[HSE06] Cs2AgFe3F12 [#2]: largest unsigned sphere-projected magnetic moment among iron sites = 4.08 μB, largest unsigned sphere-projected magnetic moment among fluorine sites = 0.14 μB